Task: estimate the HSE06 result for KNbO3 [P4mm] (+3.6% shear strain between [110] and [001]) (remark: doubtful: the cells may differ in a second way, such as a distortion that only some of them made, so their differences needn't come from the stated change).
Answer: electron band mass 0.53 m0

Task: estimate the r2SCAN result for Mo2Pd3 [I4/mmm].
Answer: net magnetization 0.00 μB per atom

Task: estimate the r2SCAN result for cubic AgAlCuMg [#216].
Answer: formation enthalpy -0.14 eV per atom

Task: estimate the r²SCAN+rVV10 result for InAl4Sb5 [Imm2].
Answer: electron band mass 0.35 m0